| Formula | Symmetry | Functional | Result |
|---|---|---|---|
| L12 TiPd₃ | - | BLYP | volume of the conventional unit cell (4 atoms) 63.64 Å³ |
| NiNb4Se8 | P63/mmc | r2SCAN+rVV10 | unit cell volume (26 atoms) 520.0 Å³; volume per atom 20.00 Å³ |
| Sr2PdLiAs2 | Pmmn | GGA-PBEsol | unit cell volume 278.4 Å³; number of atoms in the cell 12; volume per atom 23.20 Å³ |
| zinc molybdate (ZnMoO₄) | I4₁/a | PET-MAD-S 1.6 (machine-learned potential) | unit cell volume 269.3 Å³; number of atoms in the cell 24; volume per atom 11.22 Å³ |
| MgIn₂SnAs₄ | Aem2 | r²SCAN | unit-cell volume (Z = 4) 897.1 Å³; volume per atom 28.04 Å³ |
| Ba₂NiThO₆ | R3̄m | r²SCAN | unit cell volume (hexagonal axes, 90 atoms) 1409 Å³ |
| D019 Fe3Ge | P63/mmc | r²SCAN | unit cell volume 98.08 Å³; number of atoms in the cell 8 |
| Ba₂GaVO₆ | Fm3̄m | PET-MAD-S 1.6 (machine-learned potential) | unit-cell volume 491.8 Å³; number of atoms in the cell 40 |
| La3Ag3Bi4 | I-43d | r2SCAN+rVV10 | unit-cell volume 1109 Å³; number of atoms in the cell 40 |
| α-tin | Fd3̄m | SevenNet-0 (machine-learned potential) | unit cell volume (8 atoms) 293.1 Å³; volume per atom 36.64 Å³ |
| BaZrP₂O₈ | P3̄m1 | SCAN | unit-cell volume (Z = 1) 182.0 Å³; volume per atom 15.17 Å³ |
| FeB-type hafnium monosilicide | - | vdW-DF3-opt2 | unit-cell volume (8 atoms) 135.4 Å³; volume per atom 16.93 Å³ |
| In₇Ag | P6̄m2 | DFT-LDA | cell volume 187.3 Å³; number of atoms in the cell 8 |
| Li₂ScTaS₄ | P2/m | GGA-PBE | conventional cell volume (8 atoms) 135.2 Å³; volume per atom 16.90 Å³ |
| FrAlGe | P4/nmm | GGA-PBEsol | volume of the unit cell (6 atoms) 182.7 Å³ |
| MgSr₂TeO₆ | P4/mmm | GGA-PBEsol | unit cell volume (Z = 1) 129.3 Å³ |
| BeZn2S3 | Imm2 | PET-MAD-S 1.6 (machine-learned potential) | cell volume V 212.7 Å³; number of formula units Z 2; volume per atom 17.73 Å³ |
| LiLaPbP2 | Pmmm | PET-MAD-S 1.6 (machine-learned potential) | volume of the unit cell 110.7 Å³; number of atoms in the cell 5; volume per atom 22.15 Å³ |
| Rb₂Au₂Ga | Cmcm | r²SCAN | conventional cell volume (Z = 4) 665.8 Å³ |
| YIrAl | Pnma | r²SCAN | cell volume V (Z = 4) 229.0 Å³ |
| A-type yttrium oxide | P3̄m1 | GGA-PBE | conventional cell volume (5 atoms) 68.81 Å³ |
| CsMoO₃F | I4̄2m | r2SCAN+rVV10 | volume of the unit cell (48 atoms) 793.9 Å³ |
| ThPbBi | P4/nmm | r2SCAN+rVV10 | unit cell volume 187.6 Å³; number of formula units Z 2; volume per atom 31.27 Å³ |
| NaLiTa2O6 | R32 | GGA-PBE | conventional cell volume (hexagonal axes, 30 atoms) 347.2 Å³ |